DFT results

compound	symmetry	theory	result
SiC<sub>6</sub>P<sub>2</sub>H<sub>18</sub>Cl<sub>4</sub>	P2<sub>1</sub>/c, monoclinic	r2SCAN+rVV10	unit-cell volume (Z = 2) 672.1 Å³
InBAsSb	R3m	vdW-DF-C09	unit-cell volume (hexagonal axes, 12 atoms) 257.2 Å³
MgCd<sub>2</sub>SnSe<sub>4</sub>	Imm2, orthorhombic	vdW-DF	unit-cell volume 523.7 Å³; number of formula units Z 2; volume per atom 32.73 Å³
Ni<sub>3</sub>OsIr<sub>4</sub>	P-4m2, tetragonal	r2SCAN meta-GGA	unit-cell volume (8 atoms) 103.5 Å³
GaAl<sub>7</sub>O<sub>12</sub>	R-3, rhombohedral	r2SCAN meta-GGA	unit-cell volume (hexagonal axes) 1037 Å³; number of formula units Z 6
Al<sub>5</sub>N<sub>2</sub>Sb<sub>2</sub>As	C2, monoclinic	PET-MAD-S 1.6 (machine-learned potential)	unit-cell volume (Z = 2) 369.0 Å³
Cs2CaNiBr6	P-6m2	r2SCAN meta-GGA	unit-cell volume 690.8 Å³; number of formula units Z 2; volume per atom 34.54 Å³
orthorhombic iron tetraboride	-	MACE-MPA-0 (machine-learned potential)	unit-cell volume (10 atoms) 70.39 Å³
rhombohedral La2CdMoO6	R-3, #148	GGA-PBEsol	unit-cell volume (hexagonal axes) 410.1 Å³; number of atoms in the cell 30
SrPb<sub>3</sub>F<sub>8</sub>	I4/mmm, tetragonal	r2SCAN meta-GGA	unit-cell volume 408.5 Å³; number of formula units Z 2
SrCaZr10Bi2N5	P-4m2	r2SCAN meta-GGA	unit-cell volume (Z = 2) 741.0 Å³
HfPd<sub>2</sub>In	P4/mmm, tetragonal	AM05	unit-cell volume 69.33 Å³; number of atoms in the cell 4